Computed values

Compound  Space group  Theory  Permittivity at 633 nm (ε1)  Permittivity at 633 nm (ε2)
LaScNiP2  P63mc  r2SCAN  7.6  15
ScHf3Sn2C2  P3m1  r2SCAN  3.7  16
YMgAg6  C2/m  r2SCAN  -9.6  14
BaCu  Pnma  r2SCAN  -6.0  11
Ca2Ni3Rh  R-3m  r2SCAN  -7.5  16
Sm3Ru2Ge2  Pbcm  r2SCAN  1.3  22
Ca3Pd7Cu2  R-3m  r2SCAN  -8.3  20
half-Heusler LiInGe  -  r2SCAN  14  18